Calculated properties

compound  space group  case  functional  remark  result
Pd6Au5Bi  Immm  -  r²SCAN  -  field gradient Vzz (Bi) -25.4 ×10²¹ V/m²; field gradient's asymmetry (Bi) 0.29; quadrupole coupling size (Bi) 259 MHz; highest NQR line (Bi) 42.8 MHz
Sr3Ca2Al5Sn  P-6m2  -  r²SCAN  -  absorption of a small sphere in water (400 to 700 nm) 16 μm²/μm³; absorption of a small sphere in water (700 to 1350 nm) 4.9 μm²/μm³
MgB7  Imma  Cu dopant on a Mg site (Cu_{Mg})  the study of a defect (r2SCAN, along one configuration coordinate)  -  width of the defect's emission band at half its height, at 300 K 0.36 eV; defect's Huang-Rhys factor 4.3
ordered ZnSe0.375Te0.625  P3m1  -  r²SCAN  -  lowest optical phonon at the zone centre (negative if imaginary) 22.23 cm⁻¹; mean lattice thermal conductivity at 300 K 9.006 W/(m K); lattice thermal conductivity across the c axis at 300 K 9.724 W/(m K); lattice thermal conductivity along the c axis at 300 K 7.569 W/(m K); mean lattice thermal conductivity at 300 K with a single isotope of each element 9.357 W/(m K)
CoPt3  R-3m  -  EAM (force field)  -  lowest optical phonon at the zone centre (negative if imaginary) 56.51 cm⁻¹
ZrCuIn2  P4/mmm  -  r²SCAN  -  interband ε2 (3 eV) 15; interband ε2 (5 eV) 13
BaRuFeO6  P312  -  HSE  doubtful: it includes the strain energy of another functional's geometry  formation energy -1.48 eV/atom
Ag2CuAsSe4  C2  -  GGA-PBEsol  -  lattice constant a 8.306 Å; lattice constant b 10.98 Å; lattice constant c 5.873 Å; density 5.871 g/cm³; mean distance to the nearest neighbour 2.428 Å
Ag(O2)F  P2_1  -  r2SCAN+rVV10  -  elastic constant (C44) 19.4 GPa; elastic constant (C55) 11.7 GPa; elastic constant (C66) 12.6 GPa; elastic constant (C15) -6.3 GPa; elastic constant (C25) 0.0 GPa; elastic constant (C35) -2.2 GPa
BaIrCuAl5  Imm2  -  r²SCAN  -  resistivity at 300 K (a) 11 μΩ cm; resistivity at 300 K (b) 29 μΩ cm; resistivity at 300 K (c) 27 μΩ cm
Co5Rh  Amm2  -  r²SCAN  -  plasma frequency 5.71 eV; rms Fermi velocity 4.35 ×10⁵ m/s; resistivity times mean free path 8.34 ×10⁻¹⁶ Ω m²; lowest plasma frequency 5.41 eV; highest plasma frequency 6.16 eV; resistivity times mean free path along best axis 6.93 ×10⁻¹⁶ Ω m²
Co2Ni5Rh5  C2/m  -  r²SCAN  -  plasma frequency 4.41 eV; rms Fermi velocity 3.19 ×10⁵ m/s; resistivity times mean free path 9.82 ×10⁻¹⁶ Ω m²; lowest plasma frequency 4.13 eV; highest plasma frequency 4.56 eV; resistivity times mean free path along best axis 9.31 ×10⁻¹⁶ Ω m²
CmBr2F  R3m  -  r2SCAN+rVV10  -  hole mass (in the ab plane) 2.9 m_e; hole mass (along c) 0.50 m_e
RhV2S4  C2/m  -  r²SCAN  -  states at the Fermi level per eV per atom of its element (Rh 4d) 0.65; states at the Fermi level per eV per atom of its element (V 3d) 0.91; states at the Fermi level per eV per atom of its element (S 3p) 0.15
bismuth tantalate (010) [Pnna] on aluminum nitride (11-20) [P6_3mc]  -  -  r2SCAN+rVV10 with HSE06 band edges  -  valence offset (film less substrate) -1.35 eV; conduction offset (film less substrate) -2.79 eV
Ni3Si2  Pnma  -  r²SCAN  -  width of hyperbolic range 0.00 eV; mean interband ε2 from 800 to 2500 nm 40
RbYNiCl6  P312  -  HSE  -  sizes of the largest moments within atomic spheres (Ni) 1.70 μB
ordered PbSi0.5Ge1.5  Imm2  -  SevenNet-l3i5 (machine-learned potential)  -  lowest optical phonon at the zone centre (negative if imaginary) 31.38 cm⁻¹
Y3CuSe6  P-1  -  r²SCAN  -  formation energy -1.58 eV/atom
AsTe  Fm-3m  (100) surface plane  r2SCAN+rVV10  -  surface energy 0.38 J/m2
NaLiCuF4  Imma  -  r²SCAN  -  volume 11.2 Å³/atom
CePuBr5  P2_1/m  -  r2SCAN+rVV10  -  calculated band gap 0.00 eV
Y4Zr3O12  P1  (2-31) surface plane, terminated by 3 O, with Y4Zr3O9 beneath and, on the other side, Y4Zr3O9-terminated, with 3 O beneath  r²SCAN  -  mean surface energy 1.37 J/m²; mean tensile surface stress averaged over directions 1.1 N/m
Ca2TiO4  I4/mmm  -  r²SCAN  -  electronic permittivity 4.63; refractive index 2.15; birefringence 0.019; reflectance below the gap 0.134; electronic polarisability 11.3 Å³ per formula unit; highest polar longitudinal frequency 824 cm-1
C14H16AuS6  P-1  -  r2SCAN+rVV10  -  reflectance (450 nm) 16 %; reflectance (550 nm) 13 %; reflectance (633 nm) 12 %; reflectance (650 nm) 11 %
BiAuO3  Pnma  at 300 K  r2SCAN+rVV10  -  lattice thermal conductivity within one 100 nm grain (a) 1.6 W/(m K); lattice thermal conductivity within one 100 nm grain (b) 6.7 W/(m K); lattice thermal conductivity within one 100 nm grain (c) 5.0 W/(m K)
SrHfBi2  R-3m  -  r2SCAN+rVV10  -  mean interband ε2 from 800 to 2500 nm 17
natrolite (Na2Al2Si3O10·2H2O)  -  -  r²SCAN  -  field gradient Vzz (Na) -0.69 ×10²¹ V/m²; field gradient's asymmetry (Na) 0.71; quadrupole coupling size (Na) 1.73 MHz; highest NQR line (Na) 0.936 MHz; field gradient Vzz (Al) 0.41 ×10²¹ V/m²; field gradient's asymmetry (Al) 0.39
Sn4S6SeTe  Cm  neutral Se-on-S antisite (site 1 of 4), 24-atom cell  RS-DDH  -  calculated widest gap near the Fermi level 1.022 eV; calculated gap between filled and empty levels 1.022 eV
Ge5Si2C  Cm  neutral Ge on the Si site (Ge_{Si}) (site 2 of 2), 32 atoms per supercell, pure elements as reference  r²SCAN  -  formation energy 0.07 eV
Bi2O2Te  I4/mmm  uniaxial strain ε = +0.5% along [110]  GGA-PBEsol  -  density of states within about 0.2 eV of the Fermi level 0.058 states/eV per atom; energy relative to the unstrained cell 0.175 meV/atom; uniaxial stress, positive in tension 0.682 GPa
Ni2Cu2Zn7  Imm2  -  r²SCAN  -  mean Bader basin volume (Ni) 13.1 Å³; mean Bader basin volume (Cu) 12.9 Å³; mean Bader basin volume (Zn) 12.7 Å³